Mg2Cu3Ga2 (space group C2/m)
functional: r²SCAN
unit cell volume: 215.0 Å³
number of formula units Z: 2

GaTi17O36 (space group I-4m2)
functional: r²SCAN
cell volume (Z = 2): 1231 Å³